Computed values

r2SCAN predicts that CaAl2Si2 [P-3m1] has a unit cell volume of 105.3 Å³ and a number of atoms in the cell of 5.
r2SCAN+rVV10 predicts that CuAuGeSe₃ [P2₁/c, no. 14] has a unit cell volume of 1097 Å³, a number of atoms in the cell of 48 and a volume per atom of 22.86 Å³.